Formula & Symmetry & System & Method & Remark & Result \\
\hline
GeLi2MnO4 & Pmn21, no. 31 & - & hybrid DFT (HSE06) & - & mean free path above which phonons carry half of the heat at 300 K (Boltzmann transport, HSE06) 50.2 nm; relative contribution of four-phonon processes to the scattering of heat-carrying modes at 300 K, from the Boltzmann transport equation with HSE06 4.9 % \\
α-quartz SiO2 & P3221 & As on Si's site next to interstitial F & hybrid DFT (HSE06) & F_i can rearrange into a lower defect & binding energy (energy released on pairing) for As_Si (q = +1) + F_i (q = 0) → (As_Si–F_i) (q = +1) 0.02 eV; binding energy (energy released on pairing) for As_Si (q = +1) + F_i (q = -1) → (As_Si–F_i) (q = 0) 1.85 eV \\